First-principles data

| compound | space group | functional | remark | total magnetic moment [μB per formula unit] |
|---|---|---|---|---|
| Lu4HfTi3O14 | Cc | r2SCAN+U | - | 0.00 |
| CrO₆PaPb | P312 | DFT (r2SCAN) | - | 0.00 |
| ScTi2FeO6 | R3 | PBEsol+SOC | another spin order may be lower | 3.00 |
| Rb2AgRuF6 | Fm-3m | DFT (r2SCAN) | another spin order may be lower | 1.0 |
| CrO₇RbV₂ | P2/c | PBE+U | - | 3.00 |
| Al₃Co₂Rh | P4/mmm | hybrid DFT (HSE06) | other calculations of this phase find no net moment | 1.14 |
| LaSr₄Zn₅ | P4/mmm | DFT (r2SCAN) | - | 0.27 |
| Mg3B2O2 | R-3m | r2SCAN+rVV10 | - | 0.00 |
| Tl2S | P31m | rev-vdW-DF2 | - | 0.00 |
| Er₃Ni₂O₁₄Sb₃ | C2 | r2SCAN+U | 4f moments left out | 0.00 |
| CsNiTe | Pnma | DFT (r2SCAN) | the magnetic order is undecided | 0.00 |
| cubic Laves phase NpRu₂ | - | DFT (PBEsol) | - | 2.63 |
| AuBe5-type Ni₅Zr | F4̄3m | optB86b-vdW | - | 0.00 |
| ScAlCO | R-3m | DFT (r2SCAN) | - | 0.00 |
| Mn₄O₉P₂ | P2₁/c | r2SCAN+U | - | 0.00 |
| C₄MoTa₃ | Pm3̄m | DFT (r2SCAN) | - | 0.00 |
| KNiF3 | I4/mcm | PBEsol+U | not the ground state | 2.0 |
| Cl₂V | Pmmn | r2SCAN+rVV10 | - | 0.00 |
| PV | I4₁md | DFT (r2SCAN) | - | 0.00 |
| Mg₃MoO₆ | R3 | DFT (r2SCAN) | - | 0.00 |